FeMoO4 (Cmcm); r²SCAN; formation energy: -1.92 eV/atom; vs experiment: FeMoO4 (phase not stated): formation enthalpy = -257 kcal/mol, or -1.86 eV/atom (298 K)